First-principles data

Crystal	Symmetry	Method	Result
intermetallic IrRh3Cu	Cm	PET-OMat-S (machine-learned potential)	unit cell volume (10 atoms) 137.4 Å³
ZrO2	P42/nmc	WC	volume of the unit cell (Z = 2) 66.93 Å³
HCl3	P21/m	PET-MAD-S 1.6+D3(BJ) (machine-learned potential)	cell volume (Z = 2) 185.9 Å³
AuCu3-type lanthanum tristannide	-	HISS	volume of the unit cell 109.4 Å³; number of atoms in the cell 4
intermetallic Ta8Tc	I4/mmm	r2SCAN	unit cell volume 315.9 Å³; number of formula units Z 2
magnesium titanium oxide (Mg4Ti3O10)	C2	r2SCAN	unit cell volume (Z = 8) 1495 Å³
MgHf3P4	Pm-3m	SCAN	cell volume V 142.4 Å³; number of atoms in the cell 8
ilmenite TiFeO3	R-3	MACE-MPA-0 (machine-learned potential)	volume of the conventional unit cell (hexagonal axes) 331.7 Å³; number of atoms in the cell 30